Simulation summary

Q: What does PBEsol+DMFT give for TiFe4Ir (space group F-43m, cubic)?
A: The electronic heat capacity coefficient γ is 114.30 mJ/(mol K²).

Q: What does PBEsol+DMFT give for ScTiCo8Au2 (space group P-4m2, tetragonal)?
A: The electronic heat capacity coefficient γ is 182.5 mJ/(mol K²).